Calculated properties

With r²SCAN+rVV10 with HSE06 band edges, we obtain for Fd-3m Si(110) on P21/c Ca3WO6(001) a band offset VBM(Si) − VBM(Ca3WO6) of 3.38 eV and a band offset CBM(Si) − CBM(Ca3WO6) of -0.128 eV.

With r2SCAN, we obtain for IrPd4Al5 [P4/mmm] a calculated band-gap energy (incl. SOC) of 0.00 eV.

With r²SCAN+rVV10, we obtain for a tetragonal YSi2(001)/RbTmO2(0001) junction (remark: this method failed a lab check: work of separation) a separation work of 0.380 J/m².

With r2SCAN, we obtain for AgAl(SO4)2 [C2/m] a highest infrared-active longitudinal optical mode frequency of 1303 cm⁻¹.

Calculations on C-type dysprosia with PBE0 (remark: 4f levels left out) yield a calculated smallest direct band-gap energy Eg,dir of 6.22 eV. Experimentally, Dy2O3 (Ia-3) has a band gap of 4.9 eV.

With r2SCAN, we obtain for Ba2Pt3AuGe4 [P-4m2] an electric field gradient (EFG) Vzz at barium nuclei of 1.31 ×10²¹ V/m², a barium electric field gradient (EFG) asymmetry parameter of 0.58, a Ba quadrupolar coupling constant CQ (absolute value) of 7.48 MHz and a position of the highest-frequency peak in the barium NQR spectrum of 3.94 MHz.

Calculations on β-hafnium nitride bromide [R-3m] with r²SCAN+rVV10 shifted to the HSE06 gap yield an ordinary refractive index at 589 nm of 2.42 and a refractive index along the c axis at 589 nm of 2.38.

Calculations on CsRb2GdF6 [C2/m] with r2SCAN yield a magnetization of 0.36 T.

With HSE06, we obtain for the (001) surface of Ba2ZnB6O12 [P-1] (ending in Zn over O, from the bulk band edges) a surface ionization energy of 6.8 eV.

Calculations on the point defect S(Ga) in Y3GaS6 [Cmc21] with r²SCAN with HSE06 band edges yield a zero-phonon line (ZPL) for hole capture at q = -3 of 1.74 eV, a relaxation energy E_rel (hole capture, initial charge -3) of 0.45 eV, a ⟨ħω⟩ (h⁺ capture, initial q = -3) of 23 meV, a lower limit of the Huang-Rhys parameter for hole capture at q = -3 of 19.7, a classical barrier height Eb for nonradiative h⁺ capture at q = -3 of 0.92 eV and an emission maximum assuming radiative hole capture by a center of charge -3 of 1.29 eV.

Calculations on NaLi2TiCl6 [P1] with r²SCAN+U yield an energy above the ground-state hull of 11 meV atom⁻¹ and a D_calc of 2.32 g/cm^3.

Calculations on Hg5Al2 [C2/c] with PET-OMAD-S (machine-learned potential) yield a VRH shear modulus G of 9.97 GPa, a Hill Young's modulus EH of 28.08 GPa, a Hill-averaged Poisson ratio of 0.408, a longitudinal wave velocity of the polycrystalline aggregate of 2.377 km/s, a speed of sound (shear waves, polycrystal) of 0.936 km/s and a Debye temperature (elastic) of 112.6 K.

Calculations on MnGeO3 (manganese metagermanate) [Pmma] with r²SCAN+U yield a largest on-site spin moment (sphere-integrated) of 4.07 μB. In the lab, MnGeO3 (orthopyroxene (enstatite type), Pbca) shows an ordered moment of 4.37 μB (for Mn, 1.1 K, first Mn sublattice, neutron diffraction).

Calculations on Sm3BiO3 [C2/m] with r2SCAN yield an electron effective mass along b of 1.2 m_0, a me* (19° from c*) of 1.2 m_0 and an effective mass of electrons at an angle of 19° to the crystallographic a axis of 4.2 m_0.

Calculations on C20H18 [C2] with r²SCAN+rVV10 yield an electron effective mass along b of 2.3 m_0, an effective mass of electrons at an angle of 10° to the crystallographic a axis of 6.6 m_0 and a me* (10° from c*) of 8.9 m_0.

With r2SCAN, we obtain for RhNb3S6 [P6322] a Drude plasma frequency of 1.41 eV, a root-mean-square Fermi velocity of 2.33 ×10⁵ m/s, a resistivity–mean free path product (ρλ) of 62.2 ×10⁻¹⁶ Ω m², a ħω_p,min of 1.33 eV, a largest principal plasma frequency of 1.57 eV and a resistivity scaling figure of merit ρλ for the best axis of 50.9 ×10⁻¹⁶ Ω m².

Calculations on a film of BeTe(110) on Bi2In4S9(001) with r²SCAN+rVV10 with HSE06 band edges yield a band offset VBM(BeTe) − VBM(Bi2In4S9) of 1.29 eV and a band offset CBM(BeTe) − CBM(Bi2In4S9) of 1.37 eV.

Calculations on InSn2Sb3 [Cm] with MACE-MPA-0 (machine-learned potential) yield a mean atomic volume of 37 A^3/atom.

With HSE06, we obtain for Ge in place of Ga at the interface of Pt(001) on GaAs(001) (1.56×10¹⁴ per cm²) (remark: an idealized interface; the same calculation in r2SCAN failed its lab check on Si and Ge) an electron injection barrier at the contact of 0.86 eV and a p-type Schottky barrier height of 0.49 eV.

Calculations on RbMnS2 [I-4m2] (at the lattice parameters of RbMnSe2) with HSE06 yield a magnetic moment of 1.0 Bohr magnetons per atom.

With r²SCAN+rVV10, we obtain for ZnAl2S4 [Fd-3m] a G-modulus of 51 GPa and a Young's modulus (Y) of 130 GPa.

Calculations on Sc2Rh3Ga2 [C2/m] with r2SCAN yield an unscreened free-carrier plasma energy ħω_p of 3.64 eV, a minimum principal-axis bare plasma energy ħω_p,min of 3.26 eV, a lowest volume plasmon energy Ep of 12.55 eV, a total solar absorptance of an opaque surface of 48 %, a T_lum (film thickness 10 nm) of 29 % and a hyperbolic bandwidth of 0.00 eV.

With r²SCAN+rVV10, we obtain for BeCN2 [I-42d] a D_calc of 2.19 g/cm^3, an energy above the convex hull of competing phases of 76 meV atom⁻¹ and a cohesive energy Ec of 5.87 eV/atom.

Calculations on n-type carriers in Li2O (lithia) [P42/mnm] with r²SCAN + SOC yield a Seebeck coefficient S at T = 300 K and doping concentration 1e+18 cm⁻³ of -488 μV K⁻¹, a Seebeck coefficient S at T = 300 K and doping concentration 1e+19 cm⁻³ of -293 μV K⁻¹, a Seebeck coefficient S at T = 300 K and doping concentration 1e+20 cm⁻³ of -121 μV K⁻¹ and a Seebeck coefficient S at T = 300 K and doping concentration 1e+21 cm⁻³ of -30 μV K⁻¹.

With r²SCAN+rVV10, we obtain for Pb(111) deposited on TiAl-terminated Ti3AlN(001) an ideal work of separation (W_sep) of 1.73 J/m², a Wad (capped at 2γ_metal) of 0.931 J/m², an equilibrium wetting angle θeq of 0 degrees and an interlayer distance at the interface of 2.40 Å.

With r2SCAN, we obtain for SrAg [Pnma] an electric field gradient (EFG) Vzz at strontium nuclei of 2.86 ×10²¹ V/m², a strontium electric field gradient (EFG) asymmetry parameter of 0.97, a Sr quadrupolar coupling constant CQ (absolute value) of 21.1 MHz, a position of the highest-frequency peak in the strontium NQR spectrum of 3.23 MHz, an electric field gradient (EFG) Vzz at silver nuclei of 5.18 ×10²¹ V/m² and a silver electric field gradient (EFG) asymmetry parameter of 0.78.

Calculations on Cs6AuH3F2 [C2/m] with r²SCAN+rVV10 yield a valence-band separation Ev1 − Ev2 of 0.16 eV.

With r²SCAN+rVV10, we obtain for KAcTe2 [Fd-3m] a magnetic moment of 0.0 Bohr magnetons per atom.

Calculations on CaLaFe4Ge4 [P4/mmm] with r2SCAN yield a mean atomic volume of 18 A^3/atom.

Calculations on Li5H4F [R-3m] with HSE06+BSE yield a lowest direct exciton binding energy of 0.499 eV, an energy of the first bright exciton of 4.217 eV and a refractive index at 589 nm including excitonic effects of 2.091.

Calculations on the neutral point defect v(O) in LaCuOSe (lanthanum copper oxyselenide) [P4/nmm] (oxygen chemical potential at its upper limit) with r2SCAN yield a formation energy without structural relaxation of 6.73 eV and a total moment difference (final − initial) of 0.0 μB.

With r2SCAN, we obtain for NiPd2Cu [P4/mmm] an absorption cross section per unit volume of a small sphere in water from 400 to 700 nm of 18 μm²/μm³ and an absorption cross section per unit volume of a small sphere in water from 700 to 1350 nm of 3.9 μm²/μm³.